First-principles data

1. Zr₂Ni₃P₃ (space group Pnma): DFT-PBEsol resistivity temperature coefficient α at room temperature 0.39 % per K, electrical resistivity at 77 K 9.3 uOhm cm, 8 nm wire resistivity at room temperature along the best of three axes 84 uOhm cm, 300 K current-weighted mean free path of conduction electrons 3.6 nm, Drude momentum relaxation time at room temperature 12 fs, electronic thermal conductivity κ_e at room temperature estimated using the Wiedemann-Franz law 9.4 W/m·K
2. VAg2Au8 (space group P-1): DFT-r2SCAN theoretical bandgap 0.00 eV
3. KMnInCl₄ (space group P2₁/m): DFT-HSE06 largest absolute integrated magnetization in any Mn atomic sphere 4.30 Bohr magnetons
4. Sc2RuZn4 (space group P4/nmm), Cu substituting for Zn, 1 in 16: DFT-HSE06 substitutional energy 0.38 eV
5. gold(I) fluoride (AuF) (space group P2₁/m): r²SCAN+rVV10 plasma energy ħω_p 0.84 eV, root-mean-square Fermi velocity 2.57 ×10⁵ m/s, ρ_0λ product 207 ×10⁻¹⁶ Ω m², minimum unscreened plasma frequency 0.38 eV, maximum plasma frequency 1.00 eV, resistivity–mean free path product along the best axis 134 ×10⁻¹⁶ Ω m²
6. α-quartz silica, pair made of an O monovacancy and a C-on-Si substitution (VO–CSi): DFT-r2SCAN (remark: C_Si–v_O(0) may not be converged; C_Si–v_O(0) has rearranged away from the named sites) pairing energy (energy cost of separating the pair) for C_Si⁰ + V_O⁰ → (C_Si–V_O)⁰ 0.74 eV
7. HfMoGe₂ (space group Imm2): DFT-HSE06 minimum optical phonon frequency ω_min at the Γ point (imaginary modes negative) 79.58 cm^-1
8. In₁₀IrS₁₀ (space group Pbam): r²SCAN+rVV10 saturation magnetic polarisation J_s 0.022 T, spin polarization at the Fermi level 40 %